Computed values

CaBiO3 [P2_1/c] / DFT-r2SCAN / calculated energy gap: 1.03 eV